Computed values

| compound | symmetry | theory | result |
|---|---|---|---|
| Rb2CdZnP2 | P-6m2 | PBEsol0 | cell volume V 164.8 Å³; number of atoms in the cell 6; volume per atom 27.47 Å³ |
| Al2AgBa | Cmcm | r²SCAN | cell volume V 417.8 Å³; number of atoms in the cell 16; volume per atom 26.11 Å³ |
| FeGeSe2 | Pmn2_1 | r²SCAN | cell volume V (Z = 2) 193.8 Å³ |
| Co2NiCu2 | I4mm | EAM (force field) | cell volume V 113.3 Å³; number of atoms in the cell 10 |
| Ni2P (dinickel phosphide) | Pnma | r²SCAN | cell volume V (Z = 4) 131.8 Å³ |
| MgScInGa | Pmmm | r²SCAN+D3(BJ)-ATM | cell volume V (4 atoms) 78.38 Å³ |
| Sc4Au6CuPd | I4mm | r²SCAN | cell volume V 425.5 Å³; number of formula units Z 2 |
| Ga5CoU | P4/mmm | r²SCAN | cell volume V (7 atoms) 120.0 Å³; volume per atom 17.15 Å³ |
| CaYCrTcO6 | P21 | r²SCAN+U | cell volume V (Z = 2) 226.0 Å³ |
| AlPtZr | P-62m | r²SCAN | cell volume V (9 atoms) 159.4 Å³ |
| PbMnO3 (lead manganite) | P4mm | r²SCAN+U | cell volume V 60.55 Å³; number of formula units Z 1 |
| Lu2CuGa3 | P3m1 | r²SCAN | cell volume V 111.2 Å³; number of formula units Z 1; volume per atom 18.53 Å³ |
| WTa | Imma | r²SCAN | cell volume V 134.7 Å³; number of formula units Z 4 |
| Cu2InScSe3S | P1 | HSE06 | cell volume V (Z = 1) 191.0 Å³ |
| MnRb2I5Br | I4mm | MS-PBEl | cell volume V 793.2 Å³; number of formula units Z 2 |
| GaAlCu2SSe3 | P1 | GGA-PBEsol | cell volume V (8 atoms) 164.5 Å³ |
| Pt2HfS5Se | P3m1 | rev-vdW-DF2 | cell volume V 183.2 Å³; number of formula units Z 1 |
| GaAl3AsBi3 | P3m1 | optB88-vdW | cell volume V (8 atoms) 245.0 Å³ |
| ZnHoAsO | R-3m | r²SCAN+rVV10 | cell volume V (hexagonal axes) 406.8 Å³; number of atoms in the cell 24; volume per atom 16.95 Å³ |
| SnInBr3 | C2/m | HSE06 | cell volume V 766.0 Å³; number of atoms in the cell 20 |
| Mg2Cr3MoTe8 | R-3m | r²SCAN+rVV10 | cell volume V (hexagonal axes) 1181 Å³; number of atoms in the cell 42 |
| Ba4S | Pm-3m | r²SCAN+rVV10 | cell volume V (5 atoms) 257.6 Å³ |
| GaInCu2Te4 | I-42m | HSEsol | cell volume V 447.8 Å³; number of formula units Z 2; volume per atom 27.99 Å³ |
| NaBiC2O6 | Pmc2_1 | r²SCAN | cell volume V 236.0 Å³; number of formula units Z 2 |